DFT results

With r2SCAN+rVV10, we obtain for CsGdAuTe3 [Cmcm] a convex hull distance ΔE_hull of 48 meV per atom, a crystal binding energy relative to isolated atoms of 3.81 eV per atom, a DOS at the Fermi level of 0.49 per eV per atom, an unrenormalized Sommerfeld coefficient γ0 of 6.96 mJ/(mol K²), a theoretical density of 6.87 g/cm³ and a formation energy with SOC of -1.083 eV per atom.